Calculated properties

When triclinic Rb3K11(Se3)(PO4)4 (space group P1) (temperature: 300, doping: 20) is calculated with r²SCAN, the transport effective mass of electrons for n = 10²⁰ cm⁻³ at 300 K is 0.90 m₀, the complexity factor Nv*K* at an electron doping level of 10²⁰ cm⁻³ and T = 300 K is 3.8, the maximum n-type power factor at 300 K (τ = 10 fs) is 13.6 μW/(cm K²), the best-axis power factor S²σ at optimal electron doping at 300 K for a relaxation time of 10 fs is 40.9 μW/(cm K²), the best-to-worst-axis S²σ ratio at 300 K, at the electron concentration that maximises the best-axis S²σ is 1000 and the conductivity effective mass at a hole concentration of 10²⁰ cm⁻³ and 300 K is 4.73 m₀.